Computed values

[HSE06 + spin-orbit coupling] AlBMo MAB phase: undoped electrical conductivity over relaxation time at room temperature = 200 ×10¹⁸ per Ω m s, undoped electrical conductivity over relaxation time at 600 K = 200 ×10¹⁸ per Ω m s, undoped electrical conductivity over relaxation time at 900 K = 200 ×10¹⁸ per Ω m s
[r2SCAN + spin-orbit coupling] CaCdPb (P-62m) (remark: The undoped crystal's own electrons and holes change the coefficient by 10 μV/K or more up to 10²⁰ per cm³ at 300 K, up to 10²¹ at 600 K and up to 10²¹ at 900 K, and the second set's often at heavier doping and lower temperature too. Those values, of which some even have their sign reversed, hang on the overlap, and on giving electrons and holes the same relaxation time. r2SCAN can close a real gap. HSE06 gives these bands no gap): intrinsic σ/τ along the a axis at room temperature = 110 ×10¹⁸ per Ω m s, intrinsic σ/τ along the a axis at 600 K = 100 ×10¹⁸ per Ω m s, intrinsic σ/τ along the a axis at 900 K = 100 ×10¹⁸ per Ω m s, ratio of c-axis electrical conductivity to relaxation time at room temperature without doping = 82 ×10¹⁸ per Ω m s, ratio of c-axis electrical conductivity to relaxation time at 600 K without doping = 85 ×10¹⁸ per Ω m s, ratio of c-axis electrical conductivity to relaxation time at 900 K without doping = 90 ×10¹⁸ per Ω m s
[HSE06 + spin-orbit coupling] α-diarsenic tritelluride: undoped electrical conductivity over relaxation time at room temperature = 3.9e-05 ×10¹⁸ per Ω m s, undoped electrical conductivity over relaxation time at 600 K = 0.030 ×10¹⁸ per Ω m s, undoped electrical conductivity over relaxation time at 900 K = 0.37 ×10¹⁸ per Ω m s
[HSE06 + spin-orbit coupling] Ag2AsCuS4 (I-4): intrinsic σ/τ along the a axis at 900 K = 0.0020 ×10¹⁸ per Ω m s, ratio of c-axis electrical conductivity to relaxation time at 900 K without doping = 0.0019 ×10¹⁸ per Ω m s
[r2SCAN + spin-orbit coupling] 3R-calcium disilicide (R-3m) (remark: The undoped crystal's own electrons and holes change the coefficient by 10 μV/K or more up to 10²⁰ per cm³ at 300 K, up to 10²¹ at 600 K and up to 10²¹ at 900 K, and the second set's often at heavier doping and lower temperature too. Those values, of which some even have their sign reversed, hang on the overlap, and on giving electrons and holes the same relaxation time. r2SCAN can close a real gap): undoped electrical conductivity over relaxation time at room temperature = 89 ×10¹⁸ per Ω m s, undoped electrical conductivity over relaxation time at 600 K = 92 ×10¹⁸ per Ω m s, undoped electrical conductivity over relaxation time at 900 K = 96 ×10¹⁸ per Ω m s
[r2SCAN + spin-orbit coupling] Ge4SeSnTe4 (R3m) (remark: The undoped crystal's own electrons and holes change the coefficient by 10 μV/K or more up to 10¹⁸ per cm³ at 600 K and up to 10¹⁹ at 900 K, and the second set's often at heavier doping and lower temperature too. Those values hang on the gap, and on giving electrons and holes the same relaxation time. r2SCAN usually makes a gap too narrow. HSE06 gives these bands a gap of 0.61 eV): intrinsic σ/τ along the a axis at room temperature = 0.00037 ×10¹⁸ per Ω m s, intrinsic σ/τ along the a axis at 600 K = 0.12 ×10¹⁸ per Ω m s, intrinsic σ/τ along the a axis at 900 K = 1.2 ×10¹⁸ per Ω m s
[HSE06 + spin-orbit coupling] Bi3AsTe3 (P21/m): intrinsic σ/τ along the most conductive axis at room temperature = 8.8 ×10¹⁸ per Ω m s, intrinsic σ/τ along the most conductive axis at 600 K = 16 ×10¹⁸ per Ω m s, intrinsic σ/τ along the most conductive axis at 900 K = 26 ×10¹⁸ per Ω m s, σ_2/τ (undoped, 300 K) = 5.0 ×10¹⁸ per Ω m s, σ_2/τ (undoped, 600 K) = 11 ×10¹⁸ per Ω m s, σ_2/τ (undoped, 900 K) = 22 ×10¹⁸ per Ω m s
[DFT-HSE06] B4DyMo (Pbam): ratio of c-axis electrical conductivity to relaxation time at room temperature without doping = 0.00051 ×10¹⁸ per Ω m s, ratio of c-axis electrical conductivity to relaxation time at 600 K without doping = 0.20 ×10¹⁸ per Ω m s, ratio of c-axis electrical conductivity to relaxation time at 900 K without doping = 1.8 ×10¹⁸ per Ω m s